{"formula": "tetragonal Ca5Si3", "sg": "I4/mcm, tetragonal", "xc": "DFT-r2SCAN", "Ca 3d projected DOS at the Fermi level (states/eV per Ca atom)": 0.16, "Si 3p projected DOS at the Fermi level (states/eV per Si atom)": 0.35}
{"formula": "BaCaIrGa", "sg": "R3m", "xc": "r²SCAN+rVV10", "Ba 5d projected DOS at the Fermi level (states/eV per Ba atom)": 0.59, "Ca 3d projected DOS at the Fermi level (states/eV per Ca atom)": 0.35, "Ir 5d projected DOS at the Fermi level (states/eV per Ir atom)": 0.36, "Ga 4s projected DOS at the Fermi level (states/eV per Ga atom)": 0.053, "Ga 4p projected DOS at the Fermi level (states/eV per Ga atom)": 0.61}
{"formula": "Ni2S3", "sg": "R-3c", "xc": "DFT-r2SCAN", "Ni 3d projected DOS at the Fermi level (states/eV per Ni atom)": 0.42, "S 3p projected DOS at the Fermi level (states/eV per S atom)": 0.25}
{"formula": "orthorhombic In4PdCa", "sg": "Pmma, orthorhombic", "xc": "DFT-r2SCAN", "Ca 3d projected DOS at the Fermi level (states/eV per Ca atom)": 0.24, "Pd 4d projected DOS at the Fermi level (states/eV per Pd atom)": 0.22, "In 5s projected DOS at the Fermi level (states/eV per In atom)": 0.14, "In 5p projected DOS at the Fermi level (states/eV per In atom)": 0.23}
{"formula": "orthorhombic Zn6Au5Pt", "sg": "Immm, orthorhombic", "xc": "DFT-r2SCAN", "Pt 5d projected DOS at the Fermi level (states/eV per Pt atom)": 0.22, "Au 5d projected DOS at the Fermi level (states/eV per Au atom)": 0.057, "Zn 3d projected DOS at the Fermi level (states/eV per Zn atom)": 0.005}
{"formula": "tetragonal ScCaGe", "sg": "P4/nmm, tetragonal", "xc": "DFT-r2SCAN", "Ca 3d projected DOS at the Fermi level (states/eV per Ca atom)": 0.081, "Sc 3d projected DOS at the Fermi level (states/eV per Sc atom)": 0.26, "Ge 4s projected DOS at the Fermi level (states/eV per Ge atom)": 0.00, "Ge 4p projected DOS at the Fermi level (states/eV per Ge atom)": 0.036}
{"formula": "HfZr2TiN", "sg": "P4/mmm", "xc": "DFT-r2SCAN", "Hf 5d projected DOS at the Fermi level (states/eV per Hf atom)": 1.62, "Zr 4d projected DOS at the Fermi level (states/eV per Zr atom)": 0.92, "Ti 3d projected DOS at the Fermi level (states/eV per Ti atom)": 0.86, "N 2p projected DOS at the Fermi level (states/eV per N atom)": 0.045}
{"formula": "tetragonal Ga2Pt2Sr", "sg": "P4/nmm, tetragonal", "xc": "DFT-r2SCAN", "Sr 4d projected DOS at the Fermi level (states/eV per Sr atom)": 0.39, "Pt 5d projected DOS at the Fermi level (states/eV per Pt atom)": 0.35, "Ga 4s projected DOS at the Fermi level (states/eV per Ga atom)": 0.075, "Ga 4p projected DOS at the Fermi level (states/eV per Ga atom)": 0.46}
{"formula": "tetragonal ordered W0.75Mo0.25Cr", "sg": "P4/mmm, tetragonal", "xc": "DFT-r2SCAN", "W 5d projected DOS at the Fermi level (states/eV per W atom)": 0.22, "Mo 4d projected DOS at the Fermi level (states/eV per Mo atom)": 0.27, "Cr 3d projected DOS at the Fermi level (states/eV per Cr atom)": 0.59}
{"formula": "Y2MgInN", "sg": "P4/mmm", "xc": "DFT-r2SCAN", "Y 4d projected DOS at the Fermi level (states/eV per Y atom)": 0.13, "In 5s projected DOS at the Fermi level (states/eV per In atom)": 0.001, "In 5p projected DOS at the Fermi level (states/eV per In atom)": 0.040, "N 2p projected DOS at the Fermi level (states/eV per N atom)": 0.007}
{"formula": "La3Ir2Sn4", "sg": "C2/m", "xc": "DFT-r2SCAN", "La 5d projected DOS at the Fermi level (states/eV per La atom)": 0.75, "La 4f projected DOS at the Fermi level (states/eV per La atom)": 0.067, "Ir 5d projected DOS at the Fermi level (states/eV per Ir atom)": 0.42, "Sn 5s projected DOS at the Fermi level (states/eV per Sn atom)": 0.026, "Sn 5p projected DOS at the Fermi level (states/eV per Sn atom)": 0.25}
{"formula": "cubic Al7Ag16Y6", "sg": "Fm-3m, cubic", "xc": "DFT-r2SCAN", "Y 4d projected DOS at the Fermi level (states/eV per Y atom)": 0.95, "Ag 4d projected DOS at the Fermi level (states/eV per Ag atom)": 0.066, "Al 3p projected DOS at the Fermi level (states/eV per Al atom)": 0.55}